{"formula": "RuAg6Pd2", "sg": "Immm", "xc": "GGA-PBEsol", "cell volume (Z = 2) [Å³]": 284.7}
{"formula": "TiMo₃S₆Te₂", "sg": "P3m1, No. 156", "xc": "HSE06+D3(BJ)", "unit cell volume [Å³]": 221.5, "number of formula units Z": 1}
{"formula": "CuNb₇S₁₆", "sg": "P2/c, No. 13", "xc": "optB88-vdW", "conventional cell volume [Å³]": 934.6, "number of atoms in the cell": 48, "volume per atom [Å³]": 19.47}
{"formula": "Zn₃CdO₄", "sg": "Pm3̄m, No. 221", "xc": "GGA-PBEsol", "unit cell volume [Å³]": 85.19, "number of formula units Z": 1}
{"formula": "Sr₆PtTi₅O₁₈", "sg": "C2/m, No. 12", "xc": "r²SCAN", "cell volume V (60 atoms) [Å³]": 718.2, "volume per atom [Å³]": 11.97}
{"formula": "RaOs₂O₆", "sg": "R3, No. 146", "xc": "r²SCAN", "unit cell volume (hexagonal axes, 81 atoms) [Å³]": 1238}
{"formula": "Zr₂Cr₂AlC₃", "sg": "P6₃/mmc, No. 194", "xc": "GGA-PBEsol", "unit cell volume [Å³]": 196.9, "number of atoms in the cell": 16, "volume per atom [Å³]": 12.31}
{"formula": "Zr₃Ni₄Ge₄", "sg": "Immm, No. 71", "xc": "SG4", "cell volume V (22 atoms) [Å³]": 324.1}